DFT results

Zr<sub>3</sub>TlIn<sub>2</sub> in P4/mmm / DFT-r2SCAN / absorption cross section per unit volume of a small sphere in water from 400 to 700 nm: 13 μm²/μm³ / absorption cross section per unit volume of a small sphere in water from 700 to 1350 nm: 6.5 μm²/μm³
MgRu<sub>3</sub>B<sub>4</sub> in Cmcm / DFT-r2SCAN / absorption cross section per unit volume of a small sphere in water from 400 to 700 nm: 9.9 μm²/μm³ / absorption cross section per unit volume of a small sphere in water from 700 to 1350 nm: 5.5 μm²/μm³
ZnIn3 in Pnma / DFT-r2SCAN / absorption cross section per unit volume of a small sphere in water from 400 to 700 nm: 4.6 μm²/μm³ / absorption cross section per unit volume of a small sphere in water from 700 to 1350 nm: 1.1 μm²/μm³
Ca<sub>2</sub>MgRh<sub>4</sub>Sb<sub>3</sub> in P-4m2 / DFT-r2SCAN / absorption cross section per unit volume of a small sphere in water from 400 to 700 nm: 25 μm²/μm³ / absorption cross section per unit volume of a small sphere in water from 700 to 1350 nm: 6.0 μm²/μm³
LaPtAlGe<sub>2</sub> in I4mm / DFT-r2SCAN / absorption cross section per unit volume of a small sphere in water from 400 to 700 nm: 14 μm²/μm³ / absorption cross section per unit volume of a small sphere in water from 700 to 1350 nm: 4.9 μm²/μm³
CaCu<sub>6</sub>Ga<sub>4</sub> in P-6m2 / DFT-r2SCAN / absorption cross section per unit volume of a small sphere in water from 400 to 700 nm: 22 μm²/μm³ / absorption cross section per unit volume of a small sphere in water from 700 to 1350 nm: 2.7 μm²/μm³
Sc<sub>6</sub>ZnBi<sub>2</sub> in P-62m / DFT-r2SCAN / absorption cross section per unit volume of a small sphere in water from 400 to 700 nm: 16 μm²/μm³ / absorption cross section per unit volume of a small sphere in water from 700 to 1350 nm: 5.2 μm²/μm³
YPd<sub>6</sub>Ge<sub>4</sub> in P-6m2 / DFT-r2SCAN / absorption cross section per unit volume of a small sphere in water from 400 to 700 nm: 17 μm²/μm³ / absorption cross section per unit volume of a small sphere in water from 700 to 1350 nm: 5.9 μm²/μm³
Sr<sub>2</sub>Pt<sub>4</sub>Sn<sub>3</sub>Ge in P-4m2 / DFT-r2SCAN / absorption cross section per unit volume of a small sphere in water from 400 to 700 nm: 31 μm²/μm³ / absorption cross section per unit volume of a small sphere in water from 700 to 1350 nm: 4.6 μm²/μm³
AgTe<sub>2</sub>Se in R3m / r²SCAN+rVV10 / absorption cross section per unit volume of a small sphere in water from 400 to 700 nm: 7.3 μm²/μm³ / absorption cross section per unit volume of a small sphere in water from 700 to 1350 nm: 1.8 μm²/μm³
ScPt2Au in I-4m2 / DFT-r2SCAN / absorption cross section per unit volume of a small sphere in water from 400 to 700 nm: 9.5 μm²/μm³ / absorption cross section per unit volume of a small sphere in water from 700 to 1350 nm: 4.4 μm²/μm³
MgHfB<sub>4</sub> in P6/mmm / DFT-r2SCAN / absorption cross section per unit volume of a small sphere in water from 400 to 700 nm: 16 μm²/μm³ / absorption cross section per unit volume of a small sphere in water from 700 to 1350 nm: 10 μm²/μm³